Simulation summary

Compound & Symmetry & Method & Remark & Magnetic moment [μB/formula unit] \\
\hline
ZnGaAlSiN4 & #82 & HSE06 & - & 0.00 \\
Tb3MgHg2 & #65 & r²SCAN & 4f moments left out & 0.00 \\
Al4SbSiTe3 & C2/m & r²SCAN+D4 & - & 0.00 \\
Cu2SnTaTe5 & #2 & r²SCAN+rVV10 & - & 0.00 \\
HfZrNi2 & #38 & GGA-PBEsol & - & 0.00 \\
BaTi2Nb2O6 & #123 & r²SCANh & - & 0.00 \\
CrTi2HfN4 & #47 & rSCAN & another spin order may be lower & 2.02 \\
pyrochlore Y2Mn2O7 & - & r²SCAN & - & 6.00 \\